First-principles data

Compound & Symmetry & Method & Remark & Result \\
\hline
Ba2YInSe5 & Cmc21, No. 36 & r2SCAN+rVV10 & - & upper limit of the phonon spectrum 251 cm-1; average phonon frequency 121 cm-1; Debye temperature from the mean lattice vibrational frequency 231 K; largest gap in the vibrational density of states (VDOS) 11 cm-1; zero-point vibrational energy 22.4 meV atom⁻¹; specific isochoric heat capacity cv at T = 298 K 0.249 J g⁻¹ K⁻¹ \\
SmSF & P4/nmm, No. 129 & r2SCAN meta-GGA & - & upper limit of the phonon spectrum 421 cm-1; frequency of the uppermost LO branch as q → 0 416 cm-1; average phonon frequency 215 cm-1; Debye temperature from the mean lattice vibrational frequency 413 K; largest gap in the vibrational density of states (VDOS) 12 cm-1; zero-point vibrational energy 40.1 meV atom⁻¹ \\
ZrNb2C2 & Immm, No. 71 & r2SCAN meta-GGA & - & upper limit of the phonon spectrum 663 cm-1; average phonon frequency 359 cm-1; Debye temperature from the mean lattice vibrational frequency 689 K; largest gap in the vibrational density of states (VDOS) 268 cm-1; zero-point vibrational energy 66.8 meV atom⁻¹; specific isochoric heat capacity cv at T = 298 K 0.316 J g⁻¹ K⁻¹ \\
Ba3Ge2N2 & P21/m, No. 11 & r2SCAN+rVV10 & - & upper limit of the phonon spectrum 631 cm-1; average phonon frequency 187 cm-1; Debye temperature from the mean lattice vibrational frequency 358 K; largest gap in the vibrational density of states (VDOS) 139 cm-1; zero-point vibrational energy 34.8 meV atom⁻¹; specific isochoric heat capacity cv at T = 298 K 0.271 J g⁻¹ K⁻¹ \\
K4Hf5O12 & P-3m1, No. 164 & r2SCAN meta-GGA & has imaginary modes & upper limit of the phonon spectrum 898 cm-1 \\